Calculated properties

RuTaO4 (P2/c, #13) | r²SCAN | conventional cell volume: 133.7 Å³ | number of formula units Z: 2
CdIn2SnSe4 (I-42m) | r²SCAN+rVV10 | volume of the unit cell: 436.8 Å³ | number of formula units Z: 2
In4P3As (P3m1, #156) | r²SCAN | unit cell volume: 211.3 Å³ | number of atoms in the cell: 8 | volume per atom: 26.42 Å³
Cu2ZnGeTe4 (I-4, #82) | r²SCAN | unit cell volume (Z = 2): 434.9 Å³ | volume per atom: 27.18 Å³
CsCl-type TlI (Pm-3m) | r²SCAN+rVV10 | unit cell volume: 73.34 Å³ | number of atoms in the cell: 2
Ga2AlN3 (P63mc) | GGA-PBEsol | cell volume V (Z = 2): 132.8 Å³
TiSi (Cmmm, #65) | PET-OMAD-S (machine-learned potential) | cell volume V: 56.36 Å³ | number of atoms in the cell: 4
KInSbH (R3m) | GGA-PBEsol | volume of the conventional unit cell (hexagonal axes, 12 atoms): 340.3 Å³
Ta5Pd4Si4 (I4/m) | GGA-PBE | unit cell volume: 404.3 Å³ | number of formula units Z: 2
TlTiSbO6 (P312, #149) | r²SCAN | conventional cell volume: 110.4 Å³ | number of formula units Z: 1
zinc-blende ZnS (F-43m) | GGA-PBE | unit cell volume (8 atoms): 162.0 Å³
Co4SnSb12 (Im-3) | r²SCAN | cell volume V: 763.0 Å³ | number of formula units Z: 2
TaMo5 (P-3m1, #164) | r²SCAN | volume of the unit cell: 95.83 Å³ | number of atoms in the cell: 6
trigonal BaSi2 | r²SCAN | cell volume: 76.49 Å³ | number of formula units Z: 1
Co3Ir (P3m1, #156) | GGA-PBEsol | volume of the conventional unit cell: 139.2 Å³ | number of formula units Z: 3 | volume per atom: 11.60 Å³
Sr5Nb2O10 (Pc, #7) | r²SCAN+rVV10 | cell volume V (34 atoms): 495.4 Å³ | volume per atom: 14.57 Å³
Ga6P5Sb (Cm) | r²SCAN | volume of the conventional unit cell: 519.3 Å³ | number of atoms in the cell: 24 | volume per atom: 21.64 Å³
Fe4Ni6Pt3 (I-43m, #217) | r²SCAN | unit cell volume (52 atoms): 646.9 Å³ | volume per atom: 12.44 Å³
SrAl2Te4 (I4/m, #87) | r²SCAN+rVV10 | unit-cell volume: 476.6 Å³ | number of atoms in the cell: 14
InAl2Bi3 (Imm2) | PET-OMat-S (machine-learned potential) | volume of the conventional unit cell: 428.2 Å³ | number of formula units Z: 2
V5C3P2 (R-3m, #166) | PET-OMAD-S (machine-learned potential) | cell volume V (hexagonal axes): 310.6 Å³ | number of formula units Z: 3
VCr3W2 (Amm2, #38) | HSE | conventional cell volume: 156.5 Å³ | number of atoms in the cell: 12
Pb2SSe (P4/mmm) | PET-OMat-S (machine-learned potential) | unit cell volume: 114.4 Å³ | number of formula units Z: 1
C16H16N2O3S (P-1, #2) | r²SCAN+rVV10 | cell volume V (Z = 2): 715.9 Å³ | volume per atom: 9.420 Å³
ZrPdSi (Pnma, #62) | r²SCAN | unit cell volume: 196.9 Å³ | number of formula units Z: 4
MgSO4 (I-4, #82) | GGA-PBE | unit cell volume (12 atoms): 213.1 Å³ | volume per atom: 17.76 Å³
LaYPd2 (Pm, #6) | r²SCAN | volume of the conventional unit cell: 95.69 Å³ | number of formula units Z: 1 | volume per atom: 23.92 Å³
In6PSb5 (C2, #5) | GGA-PBEsol | volume of the conventional unit cell: 790.3 Å³ | number of formula units Z: 2
Li11Sr2N5 (Cmmm, #65) | r²SCAN | volume of the unit cell: 476.6 Å³ | number of formula units Z: 2 | volume per atom: 13.24 Å³
C4H4N8 (P21/c) | PET-MAD-S 1.6+D3(BJ) (machine-learned potential) | cell volume V: 322.4 Å³ | number of formula units Z: 2
TiV3C4 (Pmm2, #25) | r²SCAN | unit-cell volume (8 atoms): 93.77 Å³ | volume per atom: 11.72 Å³
In5Ga3N8 (Cmm2) | GGA-PBEsol | conventional cell volume: 442.8 Å³ | number of formula units Z: 2